Calculated properties

When Ca₂V₃O₈ (space group C2/m, no. 12) (biaxially strained by +0.75% in the (001) plane) is calculated with GGA-PBEsol, the near-Fermi-level density of states (DOS, window half-width ≈ 0.4 eV) is 0.502 states/eV per atom, the spin polarization ratio near the Fermi energy is 71.29 %, the maximum spin magnetic moment on a single atom is 0.835 Bohr magnetons, the strain energy per atom is 3.121 meV/atom and the average of the two in-plane principal stresses (tension taken as positive) is 1.940 GPa. When Y6Zn3SiGe2 (space group C2/m) is calculated with GGA-PBEsol, the near-Fermi-level density of states (DOS, window half-width ≈ 0.4 eV) is 0.527 states/eV per atom, the highest zone-center phonon frequency of the computed cell is 268.0 cm^-1 and the energy of mixing ΔE_mix (reference states: Y₂ZnSi and Y₂ZnGe, both in space group P4/mmm) is 0.116 meV/atom. When CoPtB₂ (space group C2/m, no. 12) is calculated with HSEsol+SOC, the near-Fermi-level density of states (DOS, window half-width ≈ 0.4 eV) is 0.251 states/eV per atom. We ran HISS on ZrTi₃B₂ (space group Cm, no. 8) and found that its near-Fermi-level density of states (DOS, window half-width ≈ 0.4 eV) is 0.462 states/eV per atom. We ran TM on Zr₂S₃ (space group C2/m, no. 12) and found that its near-Fermi-level density of states (DOS, window half-width ≈ 0.4 eV) is 0.424 states/eV per atom. We ran optB86b-vdW on neutral interstitial nitrogen (Nᵢ) in Ba₂Mg₆Ge₃ (space group P31m, no. 157) (33-atom host supercell) and found that its near-Fermi-level density of states (DOS, window half-width ≈ 0.4 eV) is 0.372 states/eV per atom. We ran r²SCAN on Co2NiIn3 (space group I4/mmm) (I4/mmm order with 67% unlike pairs) and found that its near-Fermi-level density of states (DOS, window half-width ≈ 0.4 eV) is 0.432 states/eV per atom, its spin polarization ratio near the Fermi energy is -23.60 % and its maximum spin magnetic moment on a single atom is 1.233 Bohr magnetons. When ScAuAg (space group I4mm) is calculated with LAK, the near-Fermi-level density of states (DOS, window half-width ≈ 0.4 eV) is 0.343 states/eV per atom. We ran optPBE-vdW on Zr₃GaN (space group Cmcm, no. 63) and found that its near-Fermi-level density of states (DOS, window half-width ≈ 0.4 eV) is 0.624 states/eV per atom. When TaW3SSe7 (space group P3m1) (-1.5% uniaxial strain along [11-20], other dimensions held) is calculated with rev-vdW-DF2, the near-Fermi-level density of states (DOS, window half-width ≈ 0.4 eV) is 0.229 states/eV per atom, the strain energy per atom is 3.074 meV/atom and the uniaxial stress (tension positive) is -2.923 GPa. When a substitutional chlorine impurity at the selenium site (Cl_{Se}) (site 1 of 4) in ZrSn₃Se₈ (space group P-1, no. 2) (substitution level 1/16) is calculated with rVV10, the near-Fermi-level density of states (DOS, window half-width ≈ 0.4 eV) is 0.234 states/eV per atom. We ran GGA-PBEsol on Pt substituting for Ni (next to 12 Ni) in CrNi3 (space group P4/mmm) (1 in 27) and found that its near-Fermi-level density of states (DOS, window half-width ≈ 0.4 eV) is 1.434 states/eV per atom.